r2SCAN run on GeTe2 (germanium ditelluride) (Fdd2) finished: volume of the unit cell (72 atoms) = 2750 Å³
r2SCAN run on AgZn2Ga (P4/mmm) finished: volume of the unit cell (4 atoms) = 62.85 Å³
HSE06 run on Ag2GeSeTe2 (Cmc2_1) finished: volume of the unit cell (24 atoms) = 708.8 Å³, volume per atom = 29.53 Å³
r2SCAN run on TlInCdGeSe4 (I222) finished: volume of the unit cell (Z = 2) = 441.2 Å³
r2SCAN run on YZrP (Fmmm) finished: volume of the unit cell (Z = 8) = 500.5 Å³, volume per atom = 20.85 Å³
r2SCAN run on TiW6Al (R-3m) finished: volume of the unit cell (hexagonal axes) = 376.4 Å³, number of formula units Z = 3, volume per atom = 15.68 Å³
MACE-MPA-0+D3(BJ) (machine-learned potential) run on O3-NaCrO2 (R-3m) (remark: not the ground state) finished: volume of the unit cell (hexagonal axes, Z = 3) = 127.1 Å³
PET-OMAD-S (machine-learned potential) run on Tl2Ga2AlSb5 (R3m) finished: volume of the unit cell (hexagonal axes, Z = 3) = 953.1 Å³
LDA run on LiSrP (P4/nmm) finished: volume of the unit cell (Z = 2) = 121.8 Å³
r2SCAN run on CsRbIn2O3 (P213) finished: volume of the unit cell (Z = 4) = 617.7 Å³
Stillinger-Weber (force field) run on Hg3ZnSe2TeS (Pm) finished: volume of the unit cell = 216.9 Å³, number of formula units Z = 1
LDA run on CsNbS3 (Pm-3m) finished: volume of the unit cell = 112.8 Å³, number of atoms in the cell = 5
r2SCAN run on Sc2AsSe (P6_3/mmc) finished: volume of the unit cell (8 atoms) = 165.0 Å³
r2SCAN run on Ti5Ga2N3 (R-3m) finished: volume of the unit cell (hexagonal axes, 30 atoms) = 367.5 Å³
r2SCAN+rVV10 run on Sc2RhAu (P4/mmm) finished: volume of the unit cell (4 atoms) = 71.05 Å³
r2SCAN run on BaBe4As3 (P4/mmm) finished: volume of the unit cell (Z = 1) = 139.0 Å³
r2SCAN run on TaCoGe (F-43m) finished: volume of the unit cell (12 atoms) = 181.3 Å³
r2SCAN run on Rb6K3Rh2O9 (C2/m) finished: volume of the unit cell (40 atoms) = 803.2 Å³, volume per atom = 20.08 Å³
PBEsol run on InAl3P2As2 (Pmm2) finished: volume of the unit cell (8 atoms) = 182.6 Å³, volume per atom = 22.82 Å³
PBEsol run on rock-salt tantalum carbide finished: volume of the unit cell = 87.74 Å³, number of atoms in the cell = 8, volume per atom = 10.97 Å³
r2SCAN run on MnPt2Ga (Fm-3m) finished: volume of the unit cell = 236.7 Å³, number of formula units Z = 4
PBEsol run on Au10CoNi (I4/mmm) (remark: not the ground state) finished: volume of the unit cell (Z = 2) = 382.9 Å³, volume per atom = 15.95 Å³
PBEsol run on CuHgSI (Pna2_1) finished: volume of the unit cell (16 atoms) = 407.2 Å³
r2SCAN+rVV10 run on Na2Pb(OH)6 (R-3) finished: volume of the unit cell (hexagonal axes) = 430.7 Å³, number of atoms in the cell = 45
r2SCAN+rVV10 run on SnTe (tin telluride) (Pnma) finished: volume of the unit cell = 258.1 Å³, number of atoms in the cell = 8, volume per atom = 32.27 Å³
r2SCAN run on GdCl3 (gadolinium chloride) (R-3c) finished: volume of the unit cell (hexagonal axes, 24 atoms) = 705.6 Å³, volume per atom = 29.40 Å³
r2SCAN run on Sm2Pd4Ga3 (Cmce) finished: volume of the unit cell (36 atoms) = 658.1 Å³
PBEsol run on IrGe (Pnma) finished: volume of the unit cell (Z = 4) = 123.4 Å³
PET-OMat-S (machine-learned potential) run on Pd2PtAl (P4/mmm) finished: volume of the unit cell (Z = 1) = 59.42 Å³
HSE06 run on HfN (hafnium nitride) (P-62m) finished: volume of the unit cell = 76.44 Å³, number of atoms in the cell = 6
r2SCANh run on Ag47BiS24 (Amm2) finished: volume of the unit cell = 3020 Å³, number of atoms in the cell = 144
PBEsol run on HfZr3N4 (P-6m2) finished: volume of the unit cell = 93.55 Å³, number of formula units Z = 1, volume per atom = 11.69 Å³